DFT results

[LAK] GaAuRe2 [P4/mmm]: unit cell volume = 61.86 Å³, number of formula units Z = 1, volume per atom = 15.46 Å³
[PET-OMat-S (machine-learned potential)] CuLi2P [Cmcm]: unit cell volume = 235.5 Å³, number of atoms in the cell = 16
[r²SCAN+rVV10] HfUSe4 [C2/m]: unit cell volume = 334.3 Å³, number of formula units Z = 2
[PBEsol] Ti5Co4Ta [P4/mmm]: unit cell volume = 134.5 Å³, number of atoms in the cell = 10
[PBEsol] TaBiSr2O6 [Pmm2]: unit cell volume (Z = 1) = 167.2 Å³
[r²SCAN] VMoCoAgZnSi [P4/nmm]: unit cell volume = 166.3 Å³, number of formula units Z = 2, volume per atom = 13.86 Å³
[r²SCAN] ZnHg2Cd2Se2S3 [Cm]: unit cell volume = 513.6 Å³, number of formula units Z = 2, volume per atom = 25.68 Å³
[r²SCAN+U] BaBi3Fe3TiO12 [R3]: unit cell volume (hexagonal axes, 60 atoms) = 763.8 Å³
[r²SCAN+rVV10] cesium silver antimony bromide double perovskite [Fm-3m]: unit cell volume (40 atoms) = 1380 Å³
[PBEsol] WTa3Nb8 [C2/m]: unit cell volume = 416.5 Å³, number of atoms in the cell = 24
[PBEsol] Sc2AlGaO6 [Cm]: unit cell volume = 229.8 Å³, number of formula units Z = 2
[SevenNet-0 (machine-learned potential)] Cu3PtAg4 [C2/m]: unit cell volume (16 atoms) = 249.5 Å³
[r²SCAN] Nb5Se4 [I4/m]: unit cell volume = 340.9 Å³, number of formula units Z = 2, volume per atom = 18.94 Å³
[PBEsol] Bi2MgO6 [P-31m]: unit cell volume (Z = 1) = 116.2 Å³
[r²SCAN] Pt3Pd12Ir [P4/mmm]: unit cell volume (16 atoms) = 238.7 Å³
[HSE06] YNi3B2 [P6/mmm]: unit cell volume = 65.81 Å³, number of formula units Z = 1
[MACE-MPA-0+D3(BJ) (machine-learned potential)] potassium peroxide [P-62m]: unit cell volume = 216.7 Å³, number of atoms in the cell = 12
[PBEsol+U] Fr2CuAgO4 [Amm2]: unit cell volume (16 atoms) = 378.0 Å³
[r²SCAN] HfKSb [P4/nmm]: unit cell volume (6 atoms) = 187.8 Å³
[r²SCAN] Cr4ZnN3 [Cmcm]: unit cell volume (Z = 4) = 331.2 Å³
[PBEsol] Ca3N [P63/mcm]: unit cell volume (8 atoms) = 227.1 Å³
[LDA] LiBa2AgP2 [P-6m2]: unit cell volume (6 atoms) = 145.6 Å³
[PBE] atokite (SnPd3): unit cell volume (4 atoms) = 65.92 Å³
[r²SCAN] Al2IrLi2 [R-3m]: unit cell volume (hexagonal axes) = 214.9 Å³, number of formula units Z = 3, volume per atom = 14.33 Å³
[LDA] GeGa2Te4 [R3m]: unit cell volume (hexagonal axes) = 541.9 Å³, number of formula units Z = 3, volume per atom = 25.81 Å³
[RPBE] beta-MgMoO4 [C2/m]: unit cell volume (Z = 8) = 694.6 Å³, volume per atom = 14.47 Å³
[r²SCAN+U] Mn2Y2O5 [Cmcm]: unit cell volume = 454.7 Å³, number of atoms in the cell = 36
[PBEsol] rock-salt scandium nitride [Fm-3m]: unit cell volume (Z = 4) = 89.47 Å³
[r²SCAN] MnAl2 [I4/mmm]: unit cell volume = 84.78 Å³, number of atoms in the cell = 6
[r²SCAN+rVV10] RhI2Br [C2/m]: unit cell volume = 489.6 Å³, number of formula units Z = 4
[PET-OMat-S (machine-learned potential)] VBiTe4 [P2/m] (remark: doubtful: it relaxed to a cell whose proportions differ from the given one's by over 8%): unit cell volume = 186.8 Å³, number of atoms in the cell = 6
[PET-OMAD-S+D3(BJ) (machine-learned potential)] SiSSe [Ima2] (remark: doubtful: it relaxed to a cell whose proportions differ from the given one's by over 8%): unit cell volume = 283.7 Å³, number of atoms in the cell = 12